Computed values

At the DFT-LDA level, ScBS3 (R-3c) shows a hole eff. mass (directional harmonic avg.) of 0.499 mₑ.
At the DFT (PBEsol) level, SrMg2F6 (P-31m) (remark: doubtful) shows a hole eff. mass (directional harmonic avg.) of 5.602 mₑ.
At the DFT (PBEsol) level, In2GaAlP4 (R3m) (+1.6% biaxial strain in (0001), no Poisson relaxation) shows a hole eff. mass (directional harmonic avg.) of 0.185 mₑ, a strain energy of 6.129 meV/atom and an average in-plane normal stress (+ tensile, − compressive) of 2.668 GPa.
According to r2SCAN meta-GGA, In2AlGa2As4Sb (Cm) has a hole eff. mass (directional harmonic avg.) of 0.102 mₑ and a mixing enthalpy with respect to Imm2 In2Ga3As4Sb and Imm2 In2Al3As4Sb of -2.34 meV/atom.
According to mBJ, NaCu3Se2 (P-3m1) has a hole eff. mass (directional harmonic avg.) of 0.738 mₑ.
At the r²SCAN+rVV10 level, C4H6N6S3 (C2/c) shows a hole eff. mass (directional harmonic avg.) of 2.183 mₑ.
According to DFT-LDA, PbN3Br (P2_1/m) has a hole eff. mass (directional harmonic avg.) of 1.418 mₑ.
According to r2SCAN meta-GGA, TlPbCl3 (Pnma) has a hole eff. mass (directional harmonic avg.) of 0.897 mₑ.
At the LDA (VWN) level, K2TeI6 (Fm-3m) (remark: doubtful) shows a hole eff. mass (directional harmonic avg.) of 0.808 mₑ.
At the SCAN+rVV10 level, Sr2MgSe3 (Immm) shows a hole eff. mass (directional harmonic avg.) of 0.472 mₑ.
At the DFT (PBEsol) level, Mg2InAsN4 (Pmn2_1) (remark: doubtful) shows a hole eff. mass (directional harmonic avg.) of 1.521 mₑ.
According to WC, CsNaPtH2 (R3m) (remark: doubtful) has a hole eff. mass (directional harmonic avg.) of 7.518 mₑ.
At the DFT (PBEsol) level, In2AlBP4 (Amm2) (remark: doubtful: the gap is so narrow that the bands may be inverted) shows a hole eff. mass (directional harmonic avg.) of 0.133 mₑ.
According to rev-vdW-DF2, Hf2SnS5Se (P3m1) (+3% isotropic strain within the (0001) plane) has a hole eff. mass (directional harmonic avg.) of 0.389 mₑ and an average in-plane normal stress (+ tensile, − compressive) of 4.168 GPa.
At the r2SCAN meta-GGA level, In3GaAl2As6 (Cm) (-1.2% isotropic strain within the (001) plane) shows a hole eff. mass (directional harmonic avg.) of 0.150 mₑ, a median optical excitation energy of 4.229 eV, a strain energy of 2.748 meV/atom and an average in-plane normal stress (+ tensile, − compressive) of -1.439 GPa.
At the DFT-LDA level, RbKAuAs (Ama2) (remark: doubtful) shows a hole eff. mass (directional harmonic avg.) of 1.555 mₑ.
According to TASK, Ba4N2HI (R-3m) has a hole eff. mass (directional harmonic avg.) of 1.510 mₑ.
According to GLLB-SC, Cd4HgSTe4 (Cm) has a hole eff. mass (directional harmonic avg.) of 0.157 mₑ.
At the DFT (PBEsol) level, MgPb3S3Se (R3m) shows a hole eff. mass (directional harmonic avg.) of 0.180 mₑ.
According to vdW-DF-cx, HgZn4SeTe4 (Cm) has a hole eff. mass (directional harmonic avg.) of 0.402 mₑ.
According to DFT (PBEsol), NaTl2AlF6 (Fm-3m) has a hole eff. mass (directional harmonic avg.) of 1.048 mₑ, a G_Hill of 20.98 GPa, a Hill-averaged Young's modulus of 55.47 GPa, an elastic constant C11 of 81.03 GPa and an elastic constant C12 of 37.30 GPa.
According to r2SCAN meta-GGA, Ca2Cu4SeS3 (Cm) has a hole eff. mass (directional harmonic avg.) of 0.450 mₑ, a highest Gamma-point phonon wavenumber of the calculated cell of 298.5 cm^-1 and a mixing enthalpy with respect to P-3m1 CaCu2S2 and P-3m1 CaCu2Se2 of 5.175 meV/atom.
According to r2SCAN meta-GGA, ordered Ga0.625Al0.375As (R3m) (-0.5% strain applied along the [11-20] axis) has a hole eff. mass (directional harmonic avg.) of 0.199 mₑ, a strain energy of 0.239 meV/atom and a uniaxial tensile stress (negative in compression) of -0.617 GPa.
According to r2SCAN meta-GGA, wurtz-stannite MgCu2SiS4 has a hole eff. mass (directional harmonic avg.) of 0.922 mₑ.
At the r²SCAN+D3(BJ) level, Li3PO4 (I-42m) (remark: doubtful) shows a hole eff. mass (directional harmonic avg.) of 8.179 mₑ.
According to optB88-vdW, ZnZrO3 (Pnma) has a hole eff. mass (directional harmonic avg.) of 1.006 mₑ.
According to DFT (PBEsol), ordered Cs0.5Na0.5Br (P4/nmm) (+1.5% isotropic strain within the (001) plane) (remark: doubtful) has a hole eff. mass (directional harmonic avg.) of 1.334 mₑ.
At the mBEEF level, Ca3Al2O6 (I4/mmm) shows a hole eff. mass (directional harmonic avg.) of 1.072 mₑ.
At the DFT (PBEsol) level, LaZrTaO6 (P4_2nm) shows a hole eff. mass (directional harmonic avg.) of 4.574 mₑ.
According to MVS, Hf5SnN8 (F-43m) has a hole eff. mass (directional harmonic avg.) of 0.612 mₑ.
At the mBJ level, CaMg5As4 (P-3m1) (+2% isotropic strain within the (0001) plane) shows a hole eff. mass (directional harmonic avg.) of 0.296 mₑ.
According to HSE06 hybrid DFT, RbNaIrF6 (P312) (remark: doubtful) has a hole eff. mass (directional harmonic avg.) of 9.228 mₑ.